Calculated properties

Formula & Space group & System & Theory & Result \\
\hline
Hf$_{2}$Pd$_{4}$In$_{3}$ & P$\bar{3}$m1 & - & r2SCAN & calculated band gap with spin-orbit coupling 0.00 eV \\
Cd$_{2}$Zn$_{3}$O$_{5}$ & Cmc2$_{1}$ & - & r2SCAN & density 6.78 g/cm³; energy above competing phases 28 meV/atom; cohesive energy 3.53 eV/atom \\
Cd$_{2}$(SO$_{4}$)(OH)$_{2}$ & P2$_{1}$/c & - & r2SCAN & calculated least direct gap 3.65 eV \\
In$_{2}$Ga$_{3}$As$_{5}$ & I$\bar{4}$m2 & keeping the In$_{2}$Ga$_{3}$Sb$_{5}$ lattice & SevenNet-l3i5 (machine-learned potential) & lowest optical phonon at the zone centre (negative if imaginary) 44.17 cm⁻¹ \\
Mg$_{2}$PSe & R3m & - & r2SCAN shifted to the HSE06 gap & refractive index at long wavelengths 2.68; electronic permittivity 7.19; refractive index at 589 nm 2.91; birefringence at long wavelengths 0.284; birefringence at 589 nm 0.394; onset of direct absorption at 1 per μm 2.38 eV \\
V$_{2}$NiIr$_{9}$ & P4/mmm & - & r2SCAN & sizes of spin moments (with spin-orbit coupling, Ni) 0.36 μB \\
Ga$_{2}$Te$_{2}$S$_{3}$ & C2/m & - & HSE06+D3(BJ) & shear modulus (Hill average) 16.61 GPa; Young's modulus (Hill average) 41.63 GPa; highest zone-centre vibration of the computed cell 348.1 cm⁻¹; Poisson's ratio (Hill average) 0.253 \\
RhNiPt2Al4 & Imm2 & on the lattice of RhNiCu2Al4 & r2SCAN & density of states within about 0.4 eV of the Fermi level 0.386 states/eV per atom \\
WTe$_{2}$ (tungsten ditelluride) & P$\bar{6}$m2 & - & r2SCAN+rVV10 & volume 28 Å³/atom \\
Mg$_{4}$Ag$_{5}$Au & C2/m & - & r2SCAN & volume 18 Å³/atom \\
CaZn$_{2}$As$_{2}$ & P$\bar{3}$m1 & As interstitial & r2SCAN with HSE06 band edges & emission width at 300 K (electron capture at charge 0) 0.27 eV \\
V$_{3}$SBr$_{6}$Cl & Cm & - & r2SCAN+U+rVV10 & magnetic moment 0.5 μB/atom \\
monoclinic HfS$_{3}$(001)/half-Heusler LiZnN(110) stack & - & - & r2SCAN+rVV10 & work of separation 0.90 J/m²; shortest distance across 2.63 Å \\
ZnIn$_{3}$AsSe$_{4}$ & P1 & - & r2SCAN+rVV10 & least Grüneisen parameter of a zone-centre line above 50 cm⁻¹ -0.10; highest zone-centre line's Grüneisen parameter 0.96; highest Raman-active line's slope with pressure 6.02 cm⁻¹ per GPa; highest zone-centre line's slope with pressure 6.02 cm⁻¹ per GPa; highest vibration at Γ, without the longitudinal shift 234 cm⁻¹; bulk modulus under hydrostatic pressure 37 GPa \\
AgAu$_{10}$Ga$_{2}$ & Fmmm & - & r2SCAN & field gradient Vzz (Ag) 7.67 ×10²¹ V/m²; field gradient's asymmetry (Ag) 0.35; field gradient Vzz (Ga) 3.03 ×10²¹ V/m²; field gradient's asymmetry (Ga) 0.58; quadrupole coupling size (Ga) 12.5 MHz; highest NQR line (Ga) 6.61 MHz \\
NdScGe & I4/mmm & (100) surface, 6.4 Å film & PBEsol & density of states within about 0.2 eV of the Fermi level 2.479 states/eV per atom; spin polarisation near the Fermi level 69.68 %; largest spin moment on one atom 3.608 μB \\
Cs$_{2}$SrSnBr$_{6}$ & P4/mmm & - & HSE06 & calculated least direct gap 1.74 eV; calculated band gap with spin-orbit coupling 1.49 eV; calculated least direct gap with spin-orbit coupling 1.49 eV \\
Cd$_{2}$SnGeAs$_{4}$ & I$\bar{4}$ & p-type transport & HSE06+SOC & Seebeck coefficient at 600 K (doping 1e+18 per cm³) 461 μV/K; Seebeck coefficient at 600 K (doping 1e+19 per cm³) 329 μV/K; Seebeck coefficient at 600 K (doping 1e+20 per cm³) 172 μV/K; Seebeck coefficient at 600 K (doping 1e+21 per cm³) 73 μV/K \\
Ca3Pd4Ge2 & C2/m & - & r2SCAN & interband ε2 (3 eV) 7.1; interband ε2 (5 eV) 5.4 \\
Tl5LaCl8 & I-4 & - & r2SCAN & r2SCAN gap without the coupling 3.76 eV \\
BaAl$_{2}$Ge$_{2}$O$_{8}$ & P$\bar{3}$ & - & PBEsol+D3 & formation energy -2.5 eV/atom \\
K3PaPu2Te6 & C2/m & - & r2SCAN+rVV10 & nearest neighbours (Pa–Te) 3.12 Å; nearest neighbours (Pu–Te) 3.19 Å; nearest neighbours (K–Te) 3.48 Å \\
Mn$_{2}$RuGa & P4/mmm & keeping the Mn$_{2}$FeGa lattice & PBEsol+DMFT & largest lasting moment of a d shell in the paramagnet 2.256 μB; largest instantaneous moment of a d shell 2.792 μB \\
(0001) Rh$_{3}$InSn surface & R$\bar{3}$m & - & r2SCAN & work function 4.2 eV \\